DFT results

Formula & Space group & Case & Theory & Result \\
\hline
ZnGeAsP & I-42d & random alloy & r²SCAN & average first-neighbour Zn–As interatomic distance 2.44 Å; average first-neighbour Zn–P interatomic distance 2.37 Å; average first-neighbour Ge–As interatomic distance 2.43 Å; average first-neighbour Ge–P interatomic distance 2.35 Å \\
Ba3Ta3.75Nb1.25O15 & P4/mbm & random alloy & r²SCAN & average first-neighbour Ta–O interatomic distance 1.99 Å; average first-neighbour Nb–O interatomic distance 2.00 Å \\
Sc(Ru₀.₂₅Mn₀.₇₅)₂ & P6₃/mmc & random alloy & r²SCAN & ⟨dNN(Ru–Ru)⟩ 2.66 Å; average first-neighbour Ru–Mn interatomic distance 2.59 Å; ⟨dNN(Mn–Mn)⟩ 2.61 Å \\
Mo₀.₂₅W₀.₇₅Se₂ & P6₃/mmc & random alloy & r²SCAN+rVV10 & average first-neighbour Mo–Se interatomic distance 2.53 Å; average first-neighbour W–Se interatomic distance 2.53 Å \\
SnO1.958Te0.042 & P42/mnm & random alloy & r²SCAN & average first-neighbour Sn–O interatomic distance 2.08 Å; average first-neighbour Sn–Te interatomic distance 2.57 Å \\
Ba₂V₀.₅Fe₀.₅O₄ & P2₁/c & random alloy & r²SCAN+U & average first-neighbour V–O interatomic distance 1.71 Å; average first-neighbour Fe–O interatomic distance 1.88 Å \\
(V₀.₇₅Ti₀.₂₅)₂O₃ & C2/c & random alloy & r²SCAN+U & average first-neighbour V–O interatomic distance 2.05 Å; average first-neighbour Ti–O interatomic distance 2.00 Å \\
MnCoSi0.75Ge0.25 & Pnma & random alloy & r²SCAN & average first-neighbour Mn–Si interatomic distance 2.56 Å; average first-neighbour Mn–Ge interatomic distance 2.59 Å; average first-neighbour Co–Si interatomic distance 2.25 Å; average first-neighbour Co–Ge interatomic distance 2.31 Å \\
Ga0.5In0.5TaO4 & P2/c & random alloy & r²SCAN & average first-neighbour Ga–O interatomic distance 2.01 Å; average first-neighbour In–O interatomic distance 2.15 Å \\
Al0.25Hf0.75B2 & P6/mmm & random alloy & r²SCAN & average first-neighbour Al–B interatomic distance 2.48 Å; average first-neighbour Hf–B interatomic distance 2.50 Å \\
(Bi₀.₈₆₁Au₀.₁₃₉)₂Se₃ & R3̄m & random alloy & r²SCAN+rVV10 & average first-neighbour Bi–Se interatomic distance 2.97 Å; average first-neighbour Au–Se interatomic distance 2.77 Å \\
Zr(Te₀.₇₄₀₅Se₀.₂₅₉₅)₂ & P3̄m1 & random alloy & r²SCAN+rVV10 & average first-neighbour Zr–Te interatomic distance 2.91 Å; average first-neighbour Zr–Se interatomic distance 2.69 Å \\